NbW4 (I4/m, no. 87)
functional: HSE
theoretical energy band gap: 0.00 eV

Sc4Rh3Al16 (P4/mmm, no. 123)
functional: r²SCAN
theoretical energy band gap: 0.00 eV

Ra3Y(BO3)3 (R-3, no. 148)
functional: HSE
theoretical energy band gap: 5.78 eV

Ir3ZnGa2 (P4/mmm, no. 123)
functional: r²SCAN
theoretical energy band gap: 0.00 eV

B2 PbS
functional: HSE
theoretical energy band gap: 0.00 eV
lab value: PbS (phase not stated): band gap 0.41 eV (bulk value)

C10H24P2O4 (C2/m, no. 12), external pressure of 2 GPa
functional: mBEEF
theoretical energy band gap: 3.67 eV

Cu4In (I4/m, no. 87)
functional: r²SCAN
theoretical energy band gap: 0.00 eV

BaMgCdBiSb (P2/m, no. 10)
functional: HSE
theoretical energy band gap: 0.83 eV

LaY3S4 (Pm-3m, no. 221)
functional: HSE
theoretical energy band gap: 0.00 eV

C18H20N4O8 (P-1, no. 2)
functional: r2SCAN+rVV10
theoretical energy band gap: 2.21 eV

KGeF3 (P21/m, no. 11)
functional: HSE
theoretical energy band gap: 4.81 eV

CaHg(O2)2 (P21/c, no. 14)
functional: HSE
theoretical energy band gap: 2.38 eV

Hf2SnS4Se2 (P3m1, no. 156), (0001)-plane biaxial strain: +0.75%
functional: r2SCANh
theoretical energy band gap: 1.48 eV

Sr3Ir2H12 (P-3m1, no. 164)
functional: HSE
theoretical energy band gap: 4.77 eV

CsTlAg2I4 (I222)
functional: HSE
theoretical energy band gap: 3.17 eV

SrLuAgSe3 (Cmcm, no. 63), lattice fixed to that of SrLaAgSe3
functional: HSE
theoretical energy band gap: 2.42 eV